DFT results

orthorhombic NaHo4S5 (Immm, no. 71) was studied in DFT (r2SCAN), where its formation energy equals -2.2 eV/atom.

Zn2Ga2S5 (P-3m1) was studied in PET-OMAD-S+D3(BJ) (machine-learned potential), where its formation energy equals -0.7 eV/atom.

Within DFT (r2SCAN), NiPd$_3$Cu$_4$ intermetallic (#229) is found to have a formation energy of 0.0 eV/atom.

Within r2SCAN+U+rVV10, the thallium manganese iodide TlMn$_3$I$_8$ (#166) is found to have a formation energy of -0.7 eV/atom.

Within r2SCAN+rVV10, Ca$_4$Ni$_3$Bi$_8$ intermetallic (#115) is found to have a formation energy of -0.4 eV/atom.

the lanthanum bismuth antimonide La$_2$BiSb$_2$ (#71) was studied in hybrid DFT (HSE06), where its formation energy equals -1.1 eV/atom.

Within DFT-PBEsol, the cesium nickel bromide Cs$_2$NiBr$_5$ (#123) is found to have a formation energy of -1.2 eV/atom.

the yttrium gold arsenide YAu$_5$As (#123) was studied in revTPSS (remark: doubtful: it includes the strain energy of another functional's geometry), where its formation energy equals -0.2 eV/atom.

Ag2HSeI (P21/m) was studied in r2SCAN+D3(BJ) (remark: doubtful: it includes the strain energy of another functional's geometry), where its formation energy equals -0.2 eV/atom.

Within MACE-MPA-0 (machine-learned potential), P$_2$O$_5$ (phosphorus pentoxide) (#15) (remark: doubtful: it relaxed to a cell whose proportions differ from the given one's by over 8%) is found to have a formation energy of -2.0 eV/atom. Measurements on P4O10 (hexagonal, R3c) find a formation enthalpy of -2984 kJ/mol (single crystal, 298.15 K, relative to white phosphorus).

the calcium magnesium indium hydride Ca$_6$Mg$_{20}$In$_3$H (#166) (no spin) was studied in DFT (r2SCAN), where its formation energy equals -0.2 eV/atom.

Within DFT (LDA), the silver calcium antimonide Ag$_4$CaSb$_2$ (#166) is found to have a formation energy of -0.3 eV/atom.